YMo2SbO9 [C2/c] by r2SCAN meta-GGA -> conventional cell volume (104 atoms) 1621 Å³
MgCd2STe2 [I-4m2, no. 119] by DFT (PBEsol) -> conventional cell volume 365.5 Å³, number of atoms in the cell 12